Compound & Symmetry & Functional & Remark & Result \\
\hline
Na$_3$CO$_2$I$_3$ & Cmcm & PBE & - & magnetic moment 0.00 μB per formula unit \\
LaCo$_2$Al$_9$ & I4$_1$/amd & r2SCAN & - & magnetic moment per formula unit 0.00 μB \\
Ni$_3$Fe & Fm$\bar{3}$m & r2SCAN & another spin order may be lower & net moment per formula unit 4.79 μB \\
Si3As & C2/m & r²SCAN0 & - & M$_{tot}$ per f.u. 0.00 Bohr magnetons \\